With r²SCAN+rVV10, we obtain for Sn2SbTe in R3m a unit cell volume (hexagonal axes, 24 atoms) of 789.8 Å³ and a volume per atom of 32.91 Å³. With MACE-MPA-0 (machine-learned potential), we obtain for monoclinic Cr₂Ta₄N₃ in C2/m a cell volume of 219.0 Å³ and a number of formula units Z of 2. With PBE+D3(BJ), we obtain for hexagonal MoTaSe₄ in P-6m2 a cell volume (Z = 1) of 123.4 Å³ and a volume per atom of 20.56 Å³. With r2SCAN meta-GGA, we obtain for hexagonal CoZr₆Se₂ in P-62m a unit cell volume (Z = 1) of 174.0 Å³ and a volume per atom of 19.34 Å³.